Computed values

| Crystal | Symmetry | Method | Result |
|---|---|---|---|
| K2NbSbO6 | No. 139 | HSE06 hybrid DFT | conventional cell volume (Z = 4) 499.2 Å³; volume per atom 12.48 Å³ |
| BeCd3SeTe3 | No. 38 | GGA-PBEsol | cell volume V (Z = 2) 469.4 Å³ |
| NaTl2CeF6 | Fm-3m | r2SCAN+U | unit-cell volume 730.4 Å³; number of formula units Z 4 |
| Cd2ZnTe3 | Immm | r2SCAN meta-GGA | unit cell volume (12 atoms) 319.5 Å³ |
| In3AlAs4 | No. 215 | r2SCAN+rVV10 | unit cell volume 213.2 Å³; number of formula units Z 1 |
| MgHg2BeZn2S6 | No. 8 | r2SCAN meta-GGA | unit cell volume 504.2 Å³; number of atoms in the cell 24; volume per atom 21.01 Å³ |
| Ca2AgSi | Fm-3m | GGA-PBEsol | conventional cell volume 366.1 Å³; number of atoms in the cell 16 |
| Cs2KMoBr6 | No. 225 | optPBE-vdW | unit cell volume 1501 Å³; number of formula units Z 4 |
| In2ScAlO6 | Cm | GGA-PBE | volume of the conventional unit cell 244.1 Å³; number of atoms in the cell 20; volume per atom 12.20 Å³ |
| Li2SeO3 | No. 9 | SevenNet-0 (machine-learned potential) | cell volume (24 atoms) 294.1 Å³; volume per atom 12.25 Å³ |
| Hf2Ti3MoSi4 | No. 6 | mBEEF | volume of the conventional unit cell 156.3 Å³; number of atoms in the cell 10; volume per atom 15.63 Å³ |
| K2PtF6 | No. 164 | rev-vdW-DF2 | unit cell volume 134.8 Å³; number of formula units Z 1 |
| Cu2HgSiSe2Te2 | No. 40 | r2SCAN meta-GGA | cell volume (32 atoms) 811.8 Å³ |
| A15 Nb3Ga | Pm-3n | GGA-PBEsol | unit cell volume (Z = 2) 134.0 Å³ |
| CoAg | No. 38 | GGA-PBE | volume of the unit cell 58.38 Å³; number of formula units Z 2 |
| Ge2BiIn3Se8 | No. 21 | DFT-LDA | cell volume V 696.2 Å³; number of formula units Z 2 |
| V4W | No. 166 | r2SCAN meta-GGA | cell volume (hexagonal axes) 207.4 Å³; number of formula units Z 3 |
| Hf4AuSnN2 | P-6m2 | GGA-PBEsol | unit cell volume 127.2 Å³; number of formula units Z 1 |
| Hf3Zn11 | No. 65 | r2SCAN meta-GGA | cell volume V 439.6 Å³; number of atoms in the cell 28 |
| NaHF2 | No. 166 | DFT-LDA | volume of the unit cell (hexagonal axes) 130.4 Å³; number of formula units Z 3 |
| CaCsSCl | No. 160 | r2SCAN+rVV10 | unit cell volume (hexagonal axes) 363.2 Å³; number of formula units Z 3 |
| Ga2Al2AsSb3 | No. 42 | PET-OMat-S (machine-learned potential) | unit cell volume 909.7 Å³; number of formula units Z 4; volume per atom 28.43 Å³ |
| FeV2TeS5 | No. 8 | r2SCAN+rVV10 | conventional cell volume 338.1 Å³; number of formula units Z 2 |
| RuCrAs2 | No. 26 | SevenNet-0 (machine-learned potential) | cell volume V 124.0 Å³; number of formula units Z 2 |
| BaPd2SbP | No. 139 | r2SCAN meta-GGA | cell volume (Z = 4) 444.6 Å³ |
| HfVN2 | No. 123 | SevenNet-l3i5 (machine-learned potential) | volume of the conventional unit cell (Z = 1) 42.17 Å³ |
| SrAg2MnV2O8 | C2/c | r2SCAN+U | unit cell volume (Z = 4) 754.9 Å³; volume per atom 13.48 Å³ |
| Ni2InGe | No. 225 | GGA-PBE | cell volume V (Z = 4) 230.8 Å³ |
| PtAgIrAu3 | No. 99 | DFT-LDA | volume of the conventional unit cell 94.80 Å³; number of formula units Z 1 |
| Au4Cu3 | I4/mmm | GGA-PBEsol | conventional cell volume (Z = 2) 204.3 Å³ |
| MgCdBr4 | C2/m | r2SCAN+rVV10 | unit cell volume 332.3 Å³; number of formula units Z 2 |
| NaAgGa2Se4 | No. 82 | r2SCANh | unit cell volume 409.4 Å³; number of atoms in the cell 16 |